Simulation summary

Crystal; Symmetry; System; Method; Remark; Result
Sr2MgWN4; Pmmn; electrons; r²SCAN with spin–orbit coupling; -; "thermoelectric power (TEP) at 300 K with doping of 1e+18 per cubic centimetre -553 μV K⁻¹; thermoelectric power (TEP) at 300 K with doping of 1e+19 per cubic centimetre -355 μV K⁻¹; thermoelectric power (TEP) at 300 K with doping of 1e+20 per cubic centimetre -164 μV K⁻¹; thermoelectric power (TEP) at 300 K with doping of 1e+21 per cubic centimetre -37 μV K⁻¹"
InS3Si; C2/m; electrons as charge carriers; r²SCAN with spin–orbit coupling; -; "thermoelectric power (TEP) at 300 K with doping of 1e+18 per cubic centimetre -506 μV K⁻¹; thermoelectric power (TEP) at 300 K with doping of 1e+19 per cubic centimetre -309 μV K⁻¹; thermoelectric power (TEP) at 300 K with doping of 1e+20 per cubic centimetre -126 μV K⁻¹; thermoelectric power (TEP) at 300 K with doping of 1e+21 per cubic centimetre -61 μV K⁻¹"
boron oxide-I; -; free holes; r²SCAN with spin–orbit coupling; The holes are so heavy that they may hop rather than move in bands, which the calculation assumes; "thermoelectric power (TEP) at 300 K with doping of 1e+18 per cubic centimetre 825 μV K⁻¹; thermoelectric power (TEP) at 300 K with doping of 1e+19 per cubic centimetre 626 μV K⁻¹; thermoelectric power (TEP) at 300 K with doping of 1e+20 per cubic centimetre 428 μV K⁻¹; thermoelectric power (TEP) at 300 K with doping of 1e+21 per cubic centimetre 233 μV K⁻¹"
sulfur trioxide (SO3); P21/c; electrons as charge carriers; r²SCAN with spin–orbit coupling; -; "thermoelectric power (TEP) at 300 K with doping of 1e+18 per cubic centimetre -466 μV K⁻¹; thermoelectric power (TEP) at 300 K with doping of 1e+19 per cubic centimetre -271 μV K⁻¹; thermoelectric power (TEP) at 300 K with doping of 1e+20 per cubic centimetre -104 μV K⁻¹"
strontium peroxide (SrO2); Pnma; electrons as charge carriers; r²SCAN with spin–orbit coupling; -; "thermoelectric power (TEP) at 300 K with doping of 1e+18 per cubic centimetre -567 μV K⁻¹; thermoelectric power (TEP) at 300 K with doping of 1e+19 per cubic centimetre -370 μV K⁻¹; thermoelectric power (TEP) at 300 K with doping of 1e+20 per cubic centimetre -184 μV K⁻¹; thermoelectric power (TEP) at 300 K with doping of 1e+21 per cubic centimetre -59 μV K⁻¹"
monoclinic As2Se3; P21/c; holes; r²SCAN with spin–orbit coupling; -; "thermoelectric power (TEP) at 300 K with doping of 1e+18 per cubic centimetre 562 μV K⁻¹; thermoelectric power (TEP) at 300 K with doping of 1e+19 per cubic centimetre 364 μV K⁻¹; thermoelectric power (TEP) at 300 K with doping of 1e+20 per cubic centimetre 174 μV K⁻¹; thermoelectric power (TEP) at 300 K with doping of 1e+21 per cubic centimetre 41 μV K⁻¹"
Zn2Ta2O7; C2/c; holes; r²SCAN with spin–orbit coupling; -; "thermoelectric power (TEP) at 300 K with doping of 1e+18 per cubic centimetre 685 μV K⁻¹; thermoelectric power (TEP) at 300 K with doping of 1e+19 per cubic centimetre 487 μV K⁻¹; thermoelectric power (TEP) at 300 K with doping of 1e+20 per cubic centimetre 294 μV K⁻¹; thermoelectric power (TEP) at 300 K with doping of 1e+21 per cubic centimetre 131 μV K⁻¹"
ordered Cs0.25Na0.75Li3GeO4; I4/m; electrons as charge carriers; HSE06 with spin–orbit coupling; -; "thermoelectric power (TEP) at 300 K with doping of 1e+18 per cubic centimetre -402 μV K⁻¹; thermoelectric power (TEP) at 300 K with doping of 1e+19 per cubic centimetre -212 μV K⁻¹; thermoelectric power (TEP) at 300 K with doping of 1e+20 per cubic centimetre -68 μV K⁻¹"
barium orthoborate (Ba3(BO3)2); R-3c; free holes; HSE06 with spin–orbit coupling; The holes are so heavy that they may hop rather than move in bands, which the calculation assumes; "thermoelectric power (TEP) at 300 K with doping of 1e+18 per cubic centimetre 876 μV K⁻¹; thermoelectric power (TEP) at 300 K with doping of 1e+19 per cubic centimetre 678 μV K⁻¹; thermoelectric power (TEP) at 300 K with doping of 1e+20 per cubic centimetre 480 μV K⁻¹; thermoelectric power (TEP) at 300 K with doping of 1e+21 per cubic centimetre 282 μV K⁻¹"
LaNbO6Ti; C2; free holes; r²SCAN with spin–orbit coupling; -; "thermoelectric power (TEP) at 300 K with doping of 1e+18 per cubic centimetre 702 μV K⁻¹; thermoelectric power (TEP) at 300 K with doping of 1e+19 per cubic centimetre 504 μV K⁻¹; thermoelectric power (TEP) at 300 K with doping of 1e+20 per cubic centimetre 310 μV K⁻¹; thermoelectric power (TEP) at 300 K with doping of 1e+21 per cubic centimetre 138 μV K⁻¹"
Ba2LaNbO6; C2/m; electrons as charge carriers; HSE06 with spin–orbit coupling; -; "thermoelectric power (TEP) at 300 K with doping of 1e+18 per cubic centimetre -546 μV K⁻¹; thermoelectric power (TEP) at 300 K with doping of 1e+19 per cubic centimetre -351 μV K⁻¹; thermoelectric power (TEP) at 300 K with doping of 1e+20 per cubic centimetre -181 μV K⁻¹; thermoelectric power (TEP) at 300 K with doping of 1e+21 per cubic centimetre -74 μV K⁻¹"
ordered Mg0.5Hg0.5Se; Cm; electrons as charge carriers; HSE06 with spin–orbit coupling; -; "thermoelectric power (TEP) at 300 K with doping of 1e+18 per cubic centimetre -245 μV K⁻¹; thermoelectric power (TEP) at 300 K with doping of 1e+19 per cubic centimetre -89 μV K⁻¹; thermoelectric power (TEP) at 300 K with doping of 1e+20 per cubic centimetre -24 μV K⁻¹"
AlIn2Sb3; I-4m2; free holes; HSE06 with spin–orbit coupling; -; "thermoelectric power (TEP) at 300 K with doping of 1e+18 per cubic centimetre 359 μV K⁻¹; thermoelectric power (TEP) at 300 K with doping of 1e+19 per cubic centimetre 200 μV K⁻¹; thermoelectric power (TEP) at 300 K with doping of 1e+20 per cubic centimetre 78 μV K⁻¹"
silicon oxide phosphate (Si5O(PO4)6); R-3; free holes; r²SCAN with spin–orbit coupling; The holes are so heavy that they may hop rather than move in bands, which the calculation assumes; "thermoelectric power (TEP) at 300 K with doping of 1e+18 per cubic centimetre 741 μV K⁻¹; thermoelectric power (TEP) at 300 K with doping of 1e+19 per cubic centimetre 542 μV K⁻¹; thermoelectric power (TEP) at 300 K with doping of 1e+20 per cubic centimetre 344 μV K⁻¹; thermoelectric power (TEP) at 300 K with doping of 1e+21 per cubic centimetre 148 μV K⁻¹"
As4BeMgSn2; I-4; free holes; HSE06 with spin–orbit coupling; -; "thermoelectric power (TEP) at 300 K with doping of 1e+18 per cubic centimetre 422 μV K⁻¹; thermoelectric power (TEP) at 300 K with doping of 1e+19 per cubic centimetre 244 μV K⁻¹; thermoelectric power (TEP) at 300 K with doping of 1e+20 per cubic centimetre 107 μV K⁻¹; thermoelectric power (TEP) at 300 K with doping of 1e+21 per cubic centimetre 40 μV K⁻¹"
triclinic Na4P4O12·4H2O; -; free holes; HSE06 with spin–orbit coupling; The holes are so heavy that they may hop rather than move in bands, which the calculation assumes; "thermoelectric power (TEP) at 300 K with doping of 1e+18 per cubic centimetre 729 μV K⁻¹; thermoelectric power (TEP) at 300 K with doping of 1e+19 per cubic centimetre 531 μV K⁻¹; thermoelectric power (TEP) at 300 K with doping of 1e+20 per cubic centimetre 333 μV K⁻¹; thermoelectric power (TEP) at 300 K with doping of 1e+21 per cubic centimetre 137 μV K⁻¹"